{"compound": "Ti₂Nb₃Zn₃", "space_group": "#47", "method": "r²SCAN", "mean Bader basin volume (Ti) [Å³]": 11.5, "mean Bader basin volume (Nb) [Å³]": 18.3, "mean Bader basin volume (Zn) [Å³]": 17.0}